Calculated properties

monoclinic Y₃AgZn₃ (C2/m); r2SCAN; electric field gradient Vzz at Ag: -7.86 ×10²¹ V/m²; asymmetry parameter of the electric field gradient at Ag: 0.53
orthorhombic MgP₆N₁₂H₄ (Cmce); r2SCAN; electric field gradient Vzz at Mg: -0.63 ×10²¹ V/m²; asymmetry parameter of the electric field gradient at Mg: 0.48; abs(CQ) for Mg: 3.05 MHz; frequency of the uppermost Mg NQR line: 0.879 MHz; electric field gradient Vzz at H: 3.29 ×10²¹ V/m²; asymmetry parameter of the electric field gradient at H: 0.18
cubic Cs₂TlAsBr₆ (Fm3̄m); r2SCAN+rVV10; electric field gradient Vzz at Cs: 0.00 ×10²¹ V/m²; electric field gradient Vzz at Tl: 0.00 ×10²¹ V/m²; electric field gradient Vzz at As: 0.00 ×10²¹ V/m²; electric field gradient Vzz at Br: 32.1 ×10²¹ V/m²; asymmetry parameter of the electric field gradient at Br: 0.00; abs(CQ) for Br: 239 MHz
Zr4CoN2 (Cmcm); r2SCAN; electric field gradient Vzz at Co: 7.09 ×10²¹ V/m²; asymmetry parameter of the electric field gradient at Co: 0.74; abs(CQ) for Co: 72.0 MHz; frequency of the uppermost Co NQR line: 14.5 MHz; electric field gradient Vzz at N: -0.35 ×10²¹ V/m²; asymmetry parameter of the electric field gradient at N: 0.09